r2SCAN meta-GGA predicts that Rb5AgO2S in P4/mmm, no. 123 has a unit-cell volume (Z = 1) of 286.3 Å³ and a volume per atom of 31.81 Å³. r2SCAN meta-GGA predicts that Cu4Hg2Si2Te3S5 in Pm has a unit-cell volume (16 atoms) of 358.4 Å³. MACE-MPA-0 (machine-learned potential) gives Pb4Sn3S2Te5 in Cm a unit-cell volume (28 atoms) of 902.9 Å³. PET-OMat-S+D3(BJ) (machine-learned potential) predicts that AgAlTeSe in I212121 has a unit-cell volume of 431.5 Å³, a number of formula units Z of 4 and a volume per atom of 26.97 Å³. DFT (PBEsol) gives Ga4NAs3 in Cm, no. 8 a unit-cell volume of 310.6 Å³ and a number of atoms in the cell of 16. r2SCAN meta-GGA predicts that bcc lanthanum has a unit-cell volume of 76.56 Å³, a number of atoms in the cell of 2 and a volume per atom of 38.28 Å³. r2SCAN meta-GGA predicts that Gd3Cu3Sb4 in I-43d has a unit-cell volume (Z = 4) of 889.2 Å³ and a volume per atom of 22.23 Å³. HSE12 predicts that Cs2TeF4Br2 in I4/mmm, no. 139 has a unit-cell volume (18 atoms) of 588.6 Å³.